{"formula": "Ca2Co(BO3)2", "sg": "C2/m", "xc": "r²SCAN+U", "vib. free energy (50 K) [meV/atom]": 89, "vib. free energy (100 K) [meV/atom]": 87, "vib. free energy (200 K) [meV/atom]": 80, "vib. free energy (298 K) [meV/atom]": 65, "vib. free energy (600 K) [meV/atom]": -12, "vib. free energy (1000 K) [meV/atom]": -166}
{"formula": "Sr3HoRhO6 (strontium holmium rhodium oxide)", "sg": "R-3c", "xc": "r2SCAN meta-GGA", "vib. free energy (50 K) [meV/atom]": 54, "vib. free energy (100 K) [meV/atom]": 52, "vib. free energy (200 K) [meV/atom]": 41, "vib. free energy (298 K) [meV/atom]": 21, "vib. free energy (600 K) [meV/atom]": -78, "vib. free energy (1000 K) [meV/atom]": -267}
{"formula": "Mo5B2P", "sg": "I4/mcm", "xc": "r2SCAN meta-GGA", "vib. free energy (50 K) [meV/atom]": 53, "vib. free energy (100 K) [meV/atom]": 51, "vib. free energy (200 K) [meV/atom]": 40, "vib. free energy (298 K) [meV/atom]": 20, "vib. free energy (600 K) [meV/atom]": -81, "vib. free energy (1000 K) [meV/atom]": -271}
{"formula": "RuSb (ruthenium antimonide)", "sg": "Pnma", "xc": "r2SCAN meta-GGA", "vib. free energy (50 K) [meV/atom]": 28, "vib. free energy (100 K) [meV/atom]": 23, "vib. free energy (200 K) [meV/atom]": 3, "vib. free energy (298 K) [meV/atom]": -28, "vib. free energy (600 K) [meV/atom]": -169, "vib. free energy (1000 K) [meV/atom]": -414}
{"formula": "La5Ni6In11", "sg": "Cmmm", "xc": "r2SCAN meta-GGA", "vib. free energy (50 K) [meV/atom]": 21, "vib. free energy (100 K) [meV/atom]": 15, "vib. free energy (200 K) [meV/atom]": -11, "vib. free energy (298 K) [meV/atom]": -49, "vib. free energy (600 K) [meV/atom]": -209, "vib. free energy (1000 K) [meV/atom]": -480}
{"formula": "A15 V3Al", "xc": "r2SCAN meta-GGA", "vib. free energy (50 K) [meV/atom]": 41, "vib. free energy (100 K) [meV/atom]": 39, "vib. free energy (200 K) [meV/atom]": 26, "vib. free energy (298 K) [meV/atom]": 3, "vib. free energy (600 K) [meV/atom]": -108, "vib. free energy (1000 K) [meV/atom]": -314}
{"formula": "Cs2AgF4 (cesium silver fluoride)", "sg": "Cmce", "xc": "r2SCAN meta-GGA", "vib. free energy (50 K) [meV/atom]": 28, "vib. free energy (100 K) [meV/atom]": 22, "vib. free energy (200 K) [meV/atom]": -2, "vib. free energy (298 K) [meV/atom]": -38, "vib. free energy (600 K) [meV/atom]": -188, "vib. free energy (1000 K) [meV/atom]": -447}
{"formula": "Li2MnSiO4", "sg": "Pmn21", "xc": "r²SCAN+U", "vib. free energy (50 K) [meV/atom]": 83, "vib. free energy (100 K) [meV/atom]": 82, "vib. free energy (200 K) [meV/atom]": 76, "vib. free energy (298 K) [meV/atom]": 64, "vib. free energy (600 K) [meV/atom]": -6, "vib. free energy (1000 K) [meV/atom]": -152}
{"formula": "Ba3Y2Cu2PtO10", "sg": "C2/m", "xc": "r2SCAN meta-GGA", "vib. free energy (50 K) [meV/atom]": 53, "vib. free energy (100 K) [meV/atom]": 51, "vib. free energy (200 K) [meV/atom]": 39, "vib. free energy (298 K) [meV/atom]": 18, "vib. free energy (600 K) [meV/atom]": -84, "vib. free energy (1000 K) [meV/atom]": -277}
{"formula": "SrSc2Si3O10", "sg": "P21/m", "xc": "r2SCAN meta-GGA", "vib. free energy (50 K) [meV/atom]": 87, "vib. free energy (100 K) [meV/atom]": 86, "vib. free energy (200 K) [meV/atom]": 79, "vib. free energy (298 K) [meV/atom]": 66, "vib. free energy (600 K) [meV/atom]": -6, "vib. free energy (1000 K) [meV/atom]": -154}
{"formula": "potassium lutetium diphosphate", "sg": "P21/c", "xc": "r2SCAN meta-GGA", "vib. free energy (50 K) [meV/atom]": 85, "vib. free energy (100 K) [meV/atom]": 83, "vib. free energy (200 K) [meV/atom]": 72, "vib. free energy (298 K) [meV/atom]": 54, "vib. free energy (600 K) [meV/atom]": -33, "vib. free energy (1000 K) [meV/atom]": -200}
{"formula": "scheelite-type barium molybdate", "xc": "r2SCAN meta-GGA", "vib. free energy (50 K) [meV/atom]": 63, "vib. free energy (100 K) [meV/atom]": 60, "vib. free energy (200 K) [meV/atom]": 46, "vib. free energy (298 K) [meV/atom]": 24, "vib. free energy (600 K) [meV/atom]": -81, "vib. free energy (1000 K) [meV/atom]": -274}
{"formula": "high-temperature monoclinic bismuth phosphate", "xc": "r2SCAN meta-GGA", "vib. free energy (50 K) [meV/atom]": 82, "vib. free energy (100 K) [meV/atom]": 80, "vib. free energy (200 K) [meV/atom]": 68, "vib. free energy (298 K) [meV/atom]": 51, "vib. free energy (600 K) [meV/atom]": -37, "vib. free energy (1000 K) [meV/atom]": -206}
{"formula": "K2Mn3(HPO3)4", "sg": "R-3m", "xc": "r²SCAN+U", "vib. free energy (50 K) [meV/atom]": 108, "vib. free energy (100 K) [meV/atom]": 107, "vib. free energy (200 K) [meV/atom]": 98, "vib. free energy (298 K) [meV/atom]": 82, "vib. free energy (600 K) [meV/atom]": 4, "vib. free energy (1000 K) [meV/atom]": -149}
{"formula": "Dy-Ni-Ga compound Dy3Ni6Ga2", "sg": "Im-3m", "xc": "r2SCAN meta-GGA", "vib. free energy (50 K) [meV/atom]": 27, "vib. free energy (100 K) [meV/atom]": 23, "vib. free energy (200 K) [meV/atom]": 3, "vib. free energy (298 K) [meV/atom]": -29, "vib. free energy (600 K) [meV/atom]": -169, "vib. free energy (1000 K) [meV/atom]": -416}
{"formula": "1T-platinum diselenide", "xc": "r²SCAN+rVV10", "vib. free energy (50 K) [meV/atom]": 30, "vib. free energy (100 K) [meV/atom]": 27, "vib. free energy (200 K) [meV/atom]": 8, "vib. free energy (298 K) [meV/atom]": -22, "vib. free energy (600 K) [meV/atom]": -155, "vib. free energy (1000 K) [meV/atom]": -392}